DFT results

formula  space group  method  result
AlB2-type yttrium diboride  -  DFT (PBEsol)  volume of the unit cell 35.48 Å³; number of atoms in the cell 3; volume per atom 11.83 Å³
Re₃B  Cmcm, no. 63  PET-OMat-S (machine-learned potential)  volume of the unit cell 201.4 Å³; number of formula units Z 4
LiIBr₂  P6₃/mmc, no. 194  hybrid DFT (HSE06)  volume of the conventional unit cell (Z = 2) 254.4 Å³
Ta₅Mo₃N₈  Amm2, no. 38  DFT (r2SCAN)  cell volume 332.5 Å³; number of formula units Z 2; volume per atom 10.39 Å³
Na₃Tm₂SbTe₆  C2/m, no. 12  r2SCAN+rVV10  unit cell volume (24 atoms) 734.6 Å³; volume per atom 30.61 Å³
FeSi-type ruthenium monosilicide  P2₁3, no. 198  r2SCAN0  cell volume (8 atoms) 101.4 Å³; volume per atom 12.68 Å³
cesium silver antimony iodide double perovskite  -  DFT (r2SCAN)  conventional cell volume 1741 Å³; number of atoms in the cell 40
Ca₄GeTe₂S₃  C2, no. 5  hybrid DFT (HSE06)  cell volume 534.5 Å³; number of formula units Z 2
epsilon-bismuth oxide  Pccn, no. 56  DFT (PBEsol)  unit-cell volume (20 atoms) 349.1 Å³
Sr₂MnReO₆  P2₁/c, no. 14  DFT (r2SCAN)  unit cell volume (Z = 2) 253.0 Å³
Au2CdSiTe4  I-42m  LDA+U  unit cell volume 472.3 Å³; number of atoms in the cell 16
Y2W2C3  C2/m  DFT (r2SCAN)  volume of the unit cell 206.8 Å³; number of formula units Z 2
Heusler Co2FeGe  Fm-3m  optB86b-vdW  cell volume V 184.3 Å³; number of atoms in the cell 16
Bi₂MnAlO₆  P4/mmm, no. 123  DFT (PBEsol)  unit-cell volume 109.1 Å³; number of formula units Z 1
CaAg₇BeIn₂₃As₁₆Se₁₆  P1, no. 1  HSEsol  conventional cell volume 1743 Å³; number of formula units Z 1
LiFe₂Pd₃Al₆  C2/m, no. 12  DFT (r2SCAN)  unit-cell volume (48 atoms) 649.0 Å³
La6CoCl11  P42/n  r2SCAN+rVV10  volume of the unit cell (72 atoms) 1846 Å³
BaAs₂P  C2/m, no. 12  r2SCAN+rVV10  volume of the conventional unit cell (Z = 4) 426.7 Å³; volume per atom 26.67 Å³
Na2KScF6  Fm-3m  DFT (PBE)  unit cell volume (40 atoms) 727.7 Å³
PbHg₆S₇  R3m, no. 160  r2SCAN+D3(BJ)  unit cell volume (hexagonal axes) 1130 Å³; number of atoms in the cell 42
Sc6CuAuIn4  I4/mmm  PET-MAD-S 1.6 (machine-learned potential)  unit cell volume (24 atoms) 503.3 Å³; volume per atom 20.97 Å³
Hg₂MgZn₃Se₆  Cc, no. 9  DFT (PBE)  unit cell volume 1283 Å³; number of atoms in the cell 48; volume per atom 26.74 Å³
LiV₂₆N₂₇  P6̄m2, no. 187  DFT (r2SCAN)  cell volume V 458.5 Å³; number of atoms in the cell 54; volume per atom 8.490 Å³
L10 FePt  P4/mmm  DFT (PBE)  unit cell volume (2 atoms) 28.24 Å³; volume per atom 14.12 Å³